{"compound": "orthorhombic WMoTe₄", "space_group": "Pmn2₁, no. 31", "method": "rev-vdW-DF2", "remark": "doubtful: it includes the strain energy of another functional's geometry", "formation energy referenced to the P21/m phases of MoTe₂ and WTe₂ [meV atom⁻¹]": 0.308}